{"formula": "Y3Ni2AgAl3", "sg": "P-62m, No. 189", "xc": "DFT (PBEsol)", "volume of the conventional unit cell (Z = 1) [Å³]": 167.9, "volume per atom [Å³]": 18.65}
{"formula": "Ta2CoIrGe2", "sg": "Pmc2_1, No. 26", "xc": "PET-OMat-S (machine-learned potential)", "unit cell volume (Z = 2) [Å³]": 179.6}
{"formula": "C3IN", "sg": "P2_1/m, No. 11", "xc": "HSE06+D3", "cell volume V [Å³]": 231.4, "number of atoms in the cell": 10}
{"formula": "NiCu3", "sg": "Fm-3m, No. 225", "xc": "DFT (PBE)", "conventional cell volume [Å³]": 186.7, "number of formula units Z": 4}
{"formula": "Rb2GeF6", "sg": "P-3m1, No. 164", "xc": "HSE06 hybrid DFT", "unit-cell volume (9 atoms) [Å³]": 148.0, "volume per atom [Å³]": 16.45}
{"formula": "ordered Cd0.8Zn0.2Te", "sg": "I-4m2, No. 119", "xc": "AM05", "volume of the conventional unit cell [Å³]": 671.9, "number of atoms in the cell": 20, "volume per atom [Å³]": 33.60}
{"formula": "RhZn2In", "sg": "I-4m2, No. 119", "xc": "SCAN", "cell volume [Å³]": 120.9, "number of formula units Z": 2, "volume per atom [Å³]": 15.11}
{"formula": "Hf3Co2Ni2Si5", "sg": "Pmm2, No. 25", "xc": "DFT (PBEsol)", "cell volume [Å³]": 180.2, "number of formula units Z": 1}
{"formula": "Cd2GeTe2Se", "sg": "R3m, No. 160", "xc": "r2SCAN+rVV10", "unit cell volume (hexagonal axes, 18 atoms) [Å³]": 539.5}
{"formula": "TiAs2O6Br2", "sg": "P-3, No. 147", "xc": "HSE06+D3(BJ)", "conventional cell volume (Z = 1) [Å³]": 179.2}
{"formula": "Hf2TiN", "sg": "Cmmm, No. 65", "xc": "DFT-LDA", "cell volume V (8 atoms) [Å³]": 124.8}
{"formula": "As2O5", "sg": "P2_12_12_1, No. 19", "xc": "LAK", "unit cell volume (Z = 4) [Å³]": 346.1, "volume per atom [Å³]": 12.36}
{"formula": "AlP3O9", "sg": "P-3c1", "xc": "r2SCAN+rVV10", "unit cell volume (78 atoms) [Å³]": 949.3}
{"formula": "ordered Ba0.5Ca0.5Cu5", "sg": "Pmmm, No. 47", "xc": "r2SCAN meta-GGA", "cell volume V (12 atoms) [Å³]": 187.9}
{"formula": "Zr2ZnIn", "sg": "I4/mmm, No. 139", "xc": "HISS", "conventional cell volume (8 atoms) [Å³]": 161.7, "volume per atom [Å³]": 20.22}
{"formula": "AgAlS2", "sg": "R3m, No. 160", "xc": "HSE06 hybrid DFT", "conventional cell volume (hexagonal axes, Z = 3) [Å³]": 221.5}
{"formula": "IrPt", "sg": "Cmmm, No. 65", "xc": "SevenNet-l3i5 (machine-learned potential)", "volume of the conventional unit cell (4 atoms) [Å³]": 61.62}
{"formula": "RuIr", "sg": "R-3m, No. 166", "xc": "CHGNet 0.3.0 (machine-learned potential)", "unit cell volume (hexagonal axes, Z = 3) [Å³]": 85.43}
{"formula": "half-Heusler TiNiSn", "xc": "r2SCAN+rVV10", "unit cell volume [Å³]": 204.0, "number of atoms in the cell": 12}
{"formula": "NaTaN2", "sg": "R-3m", "xc": "r2SCAN meta-GGA", "cell volume (hexagonal axes) [Å³]": 142.7, "number of formula units Z": 3, "volume per atom [Å³]": 11.89}
{"formula": "IrOI2", "sg": "Immm, No. 71", "xc": "vdW-DF3-opt2", "conventional cell volume (8 atoms) [Å³]": 195.7}
{"formula": "WRu2Co", "sg": "Pmm2, No. 25", "xc": "r2SCAN meta-GGA", "conventional cell volume (8 atoms) [Å³]": 105.6}
{"formula": "BaSrCa4P4", "sg": "C2/m, No. 12", "xc": "PBE0", "cell volume [Å³]": 594.9, "number of formula units Z": 2}
{"formula": "BaIrPtO6", "sg": "P312, No. 149", "xc": "r2SCAN meta-GGA", "conventional cell volume [Å³]": 138.7, "number of formula units Z": 1}